First-principles data

formula, space group, system, method, remark, result
Ba2BiCaO6, R-3, -, DFT (r2SCAN), -, D_calc 6.36 g/cm^3
As2O7Zr, Pnnm, -, DFT (r2SCAN), -, valence-band separation Ev1 − Ev2 0.00 eV
B2Mn5Ti2V, P4/mbm, -, r2SCAN with spin–orbit coupling, -, orbital moment μL of Ti for spins parallel to the c axis -0.008 μB; orbital moment μL of V for spins parallel to the c axis -0.015 μB; Ti orbital moment for magnetization along the a axis -0.007 μB; V orbital moment for magnetization along the a axis -0.018 μB
C10H12N2O4Zn, P2/c, hole-type charge carriers, r2SCAN with spin–orbit coupling, "The holes are so heavy that they may hop rather than move in bands, which the calculation assumes", thermopower S with 1e+18 carriers/cm³ at 900 K 829 μV/K; thermopower S with 1e+19 carriers/cm³ at 900 K 631 μV/K; thermopower S with 1e+20 carriers/cm³ at 900 K 432 μV/K; thermopower S with 1e+21 carriers/cm³ at 900 K 236 μV/K
KSbF4, Pmmn, -, DFT (r2SCAN), -, shear modulus of elasticity 12.7 GPa; Young's modulus (Y) 31.5 GPa; ν 0.24; D_calc 3.71 g/cm^3; bulk modulus (K) 20.0 GPa; universal elastic anisotropy (AU) 1.1
ordered ThSi0.5Ge0.5Se, Immm, -, hybrid DFT (HSE06), -, atomic volume 23.6 Å³ per atom
BiCl8KPb2, P2/m, -, r2SCAN+rVV10, -, electric field gradient Vzz at K 1.08 ×10²¹ V/m²; (Vxx − Vyy)/Vzz at the K site 0.12; magnitude of the K quadrupole coupling constant 1.57 MHz; highest nuclear quadrupole resonance frequency of potassium 0.786 MHz; electric field gradient Vzz at Pb -9.62 ×10²¹ V/m²; (Vxx − Vyy)/Vzz at the Pb site 0.74
ordered MgSn0.5Si0.5P2, I-4, temp. 300 K, DFT (r2SCAN), -, median mean free path of heat-carrying phonons 220 nm; median group velocity vg of the heat carriers 3.1 km/s; median lifetime of heat-carrying phonons 64 ps
RuTa2V, Fm-3m, -, DFT (r2SCAN), -, log-log slope of magnetic moment versus volume 2.85; bulk modulus (K) 232 GPa
InNbO4, C2/m, -, hybrid DFT (HSE06), -, calculated min. direct gap 5.38 eV
Ag4Sn3Sr2Zn, P-4m2, -, DFT (r2SCAN), -, Sn 5p PDOS per atom integrated over occupied states 3.6; centroid of the occupied Sn 5p PDOS (EF = 0) -2.30 eV
BN, F-43m, interstitial copper atom (Cu_i), r2SCAN with HSE06 band edges, -, E(2+/1+) - E_VBM 0.29 eV; E_CBM - E(2+/1+) 5.51 eV; E(1+/0) - E_VBM 4.57 eV; E_CBM - E(1+/0) 1.23 eV
Br3CaI3In2Pb, P1, -, hybrid DFT (HSE06), -, calculated VBM–CBM gap 3.47 eV
Mn4RuTa5, P4/mmm, -, DFT (r2SCAN), -, electric field gradient Vzz at Ru 0.73 ×10²¹ V/m²; (Vxx − Vyy)/Vzz at the Ru site 0.00; magnitude of the Ru quadrupole coupling constant 8.14 MHz; highest nuclear quadrupole resonance frequency of ruthenium 2.44 MHz
Al4O9Sr3, P-1, electrons as charge carriers, r2SCAN with spin–orbit coupling, -, thermopower S with 1e+18 carriers/cm³ at 900 K -531 μV/K; thermopower S with 1e+19 carriers/cm³ at 900 K -334 μV/K; thermopower S with 1e+20 carriers/cm³ at 900 K -153 μV/K
C9H8MnO6, P2_1, -, r2SCAN+rVV10, -, energy cost of exfoliation per unit area (ΔE_exf) 19.4 meV/Å^2; layer exfoliation energy (ΔE_exf) 19 meV/atom; ionization potential of the 2D sheet 4.10 eV; monolayer electron affinity 1.76 eV
Mg3Ga2Sn2, C2/m, -, DFT (r2SCAN), -, ωp 4.72 eV; Fermi velocity vF (rms) 8.35 ×10⁵ m/s; product of resistivity and mean free path 19.3 ×10⁻¹⁶ Ω m²; minimum unscreened plasma frequency 3.72 eV; largest intraband plasma frequency 5.21 eV; product of bulk resistivity and mean free path (ρ0λ) along the optimal axis 16.3 ×10⁻¹⁶ Ω m²
GeNZr2, P6_3/mmc, -, DFT (r2SCAN), -, shear modulus of elasticity 81 GPa; Young's modulus (Y) 209 GPa
Ag2CuS4Sb, I-42m, -, hybrid DFT (HSE06), -, calculated min. direct gap 0.95 eV; calculated SOC-corrected band gap 0.94 eV; D_calc 4.82 g/cm^3; E_compound − E_competing phases 25 meV/atom
C4NbZr3, R-3m, start: PBEsol, G0W0@PBEsol, -, "τe at 2 eV (G₀W₀, PBEsol starting point) 9.7 fs; electron inelastic mean free path at 2 eV (G0W0 on top of PBEsol) 4.7 nm; hole lifetime at 2 eV (G0W0 on PBEsol) 13.5 fs; PBEsol+G₀W₀ inelastic mean free path (IMFP) of 2 eV holes 5.3 nm; electron inelastic mean free path at 5 eV (G0W0 on top of PBEsol) 1.12 nm"
Al2FeIr3, P4/mmm, 193Ir Mössbauer spectroscopy, DFT (r2SCAN), -, ⟨δ⟩ relative to Ir metal -0.38 mm/s
Au5Ca3, P-62m, -, DFT (r2SCAN), -, Au 5d PDOS per atom integrated over occupied states 9.8; centroid of the occupied Au 5d PDOS (EF = 0) -4.69 eV
Ti5Mn4Fe, P4/mmm, "(001) surface, ending in Mn over Ti, Mn, Ti, Mn and Ti", DFT (r2SCAN), -, WF 3.62 eV
InScTe3, Cmc2_1, "indium antisite on the tellurium site (In_Te), site 4a: 0 0.06 0.75", hybrid DFT (HSE06), further charges may be stable, E(3+/1+) - E_VBM 0.14 eV; E_CBM - E(3+/1+) 1.02 eV; E(1+/1−) - E_VBM 0.82 eV; E_CBM - E(1+/1−) 0.34 eV